First-principles data

Formula; Symmetry; System; Method; Remark; Result
HfO2 with a Ni3Si metal gate; -; -; r2SCAN with HSE06 band edges; "a learned potential made the glass; doubtful"; ΦBp 3.68 eV
Hf4AuIn; P4/mmm, no. 123; -; r2SCAN meta-GGA; -; "perceptual lightness L* 79; CIE a* -2; b* value 2; C*ab 3"
BaGeSe3; P21/c; -; r2SCAN+rVV10; -; volume 30 Å³ per atom
aluminum iodate (Al(IO3)3); P63, no. 173; -; r2SCAN meta-GGA; -; "shortest I–O bond length 1.79 angstrom; shortest Al–O bond length 1.90 angstrom"
V4AuAlC2; P-6m2, no. 187; -; HSE06 hybrid DFT; -; bulk modulus K 204 GPa
Y3AgIn5; P-62m, no. 189; -; r2SCAN meta-GGA; -; bulk resistivity times mean free path along the axis where the product is largest 26.1 ×10⁻¹⁶ Ω m²
CaLaPdCu; Amm2; -; r2SCAN meta-GGA; -; "elastic tensor component C11 83.2 GPa; elastic tensor component C12 48.8 GPa; elastic tensor component C13 44.1 GPa; elastic tensor component C22 75.0 GPa; elastic tensor component C23 35.4 GPa; elastic tensor component C33 68.6 GPa"
TaSi2 on AlAs(001); -; -; r2SCAN with HSE06 band edges; "this method failed a lab check: a barrier's change between two contacts on one III–V crystal; this method failed a lab check: a barrier's change between two nitrides or other such compounds on Si or Ge"; "ΦBn 0.84 eV; ΦBp 1.15 eV"
In2Te; Cmcm; -; BEEF-vdW; -; volume 35 Å³ per atom
La3FeO6; Cmc21, no. 36; FM ordering; LAK; -; maximum site-projected spin moment 3.950 μ_B
rhombohedral cesium germanium bromide; R3m, no. 160; -; HSE06 hybrid DFT; -; computed smallest direct gap 1.53 eV
Ca2HfZrO6; P21/c, no. 14; Al_Hf defect; r2SCAN with HSE06 band edges; further charges may be stable; "acceptor ionization energy (0/−1) 1.19 eV; transition level ε(0/−1) measured down from the CBM 4.67 eV"